First-principles data

We ran DFT (PBEsol) on KAgF4 (potassium tetrafluoroargentate(III)) (No. 140) and found that its lowest zone-centre optic mode frequency (negative when imaginary) is 28.40 cm⁻¹, its average linear thermal expansion coefficient at 300 K is 35.33 ppm/°C, its average Grüneisen parameter at 300 K is 1.201, its heat capacity at constant pressure (300 K) is 135.00 J/(mol K) and its entropy at 298.15 K is 190.32 J/(mol K).
When YAlGe (Cmcm) (element: Ge) is calculated with PBEsol, harmonic, the ratio of upper to lower edge frequency of the lowest phonon band gap (PBEsol, 1 if no gap) is 1, the ZPE (PBEsol) is 33.2 meV per atom, the vibrational entropy at 298 K (PBEsol) is 93.3 J/(mol K), the PBEsol germanium phonon band center is 158 cm⁻¹, the PBEsol ⟨F⟩ of Ge is 116 N/m and the PBEsol rms displacement of Ge along one axis at 0 K is 0.0404 angstrom.
We ran PBEsol, harmonic on C11b molybdenum digermanide (MoGe2) (element: Ge) and found that its ratio of upper to lower edge frequency of the lowest phonon band gap (PBEsol, 1 if no gap) is 1, its ZPE (PBEsol) is 34.9 meV per atom, its vibrational entropy at 298 K (PBEsol) is 87.3 J/(mol K), its isochoric heat capacity at T = 298 K from harmonic lattice dynamics (DFT-PBEsol) is 69.6 J/(mol K), its PBEsol germanium phonon band center is 187 cm⁻¹ and its PBEsol rms displacement of Ge along one axis at 298 K is 0.062 angstrom.
When the sodium indium telluride NaInTe2 (No. 140) (element: Na) is calculated with PBEsol, harmonic, the ratio of upper to lower edge frequency of the lowest phonon band gap (PBEsol, 1 if no gap) is 1, the ZPE (PBEsol) is 17.4 meV per atom, the vibrational entropy at 298 K (PBEsol) is 194.4 J/(mol K), the PBEsol sodium phonon band center is 89 cm⁻¹, the PBEsol ⟨F⟩ of Na is 12 N/m and the PBEsol rms displacement of Na along one axis at 0 K is 0.0955 angstrom.
We ran a learned potential, harmonic, at constant volume, on a structure that the potential relaxed and DFT didn't on LiCd2BrCl4 (No. 160) and found that its constant-volume heat capacity CV at 298 K (MLIP, harmonic approximation) is 186.4 J/(mol K).
When the lithium aluminum tin arsenide LiAlSn2As4 (No. 82) is calculated with r2SCAN+rVV10, harmonic, the ω_upper/ω_lower of the lowest phonon gap (r2SCAN, 1 if none) is 1.38, the r2SCAN zero-point vibrational energy is 37.2 meV per atom and the r2SCAN phonon entropy Sph(298 K) is 259.2 J/(mol K).
When antiperovskite Ca3NTl is calculated with PET-OMAD-S (machine-learned potential), the lowest zone-centre optic mode frequency (negative when imaginary) is 99.15 cm⁻¹, the average linear thermal expansion coefficient at 300 K is 11.74 ppm/°C, the average Grüneisen parameter at 300 K is 1.094, the heat capacity at constant pressure (300 K) is 118.05 J/(mol K) and the entropy at 298.15 K is 173.75 J/(mol K).
When the calcium cobalt aluminum oxide Ca3CoAlO6 (No. 167) (element: Ca) is calculated with a learned potential, harmonic, at constant volume, on a structure that the potential relaxed and DFT didn't, the constant-volume heat capacity CV at 298 K (MLIP, harmonic approximation) is 206 J/(mol K).
We ran a learned potential, harmonic, at constant volume, on a structure that the potential relaxed and DFT didn't on the Hf-Ti-Mo compound HfTiMo (No. 74) and found that its constant-volume heat capacity CV at 298 K (MLIP, harmonic approximation) is 71.1 J/(mol K).
We ran harmonic phonons (r2SCAN+U, with PBE+U's Born charges) on the cesium potassium iron fluoride Cs2KFeF6 (No. 225) (element: K) and found that its upper limit over lower limit of the lowest-frequency gap in the r2SCAN+U phonon spectrum (set to 1 without a gap) is 1.15, its zero-point vibrational energy (ZPVE) calculated with r2SCAN+U is 37.3 meV per atom, its lattice vibrational entropy at 298 K from r²SCAN+U harmonic phonons is 336 J/(mol K), its phonon heat capacity at 298 K in the harmonic approximation (r2SCAN+U) is 225 J/(mol K), its mean potassium vibration frequency ⟨ω⟩ at the r²SCAN+U level is 158 cm⁻¹ and its mean force constant of the potassium sublattice at the r²SCAN+U level is 62 N/m.
When the aluminum tungsten oxide AlWO4 (No. 71) is calculated with r2SCAN, quasi-harmonic to first order, at constant pressure, with the electrons' part, if any, the constant-pressure heat capacity Cp at 300 K computed with the r2SCAN functional is 103.2 J/(mol K).
We ran PBEsol, harmonic on KClO4 (potassium perchlorate) (No. 15) and found that its ratio of upper to lower edge frequency of the lowest phonon band gap (PBEsol, 1 if no gap) is 2.68, its ZPE (PBEsol) is 79.3 meV per atom, its vibrational entropy at 298 K (PBEsol) is 163.2 J/(mol K) and its isochoric heat capacity at T = 298 K from harmonic lattice dynamics (DFT-PBEsol) is 103.8 J/(mol K). When KClO4 (Pnma) is measured, the heat capacity is 26.3 cal/(mol K) (287 to 318 K). When KClO4 (rhomb, Pnma) is measured, the standard entropy is 151 J/(mol K) (298 K).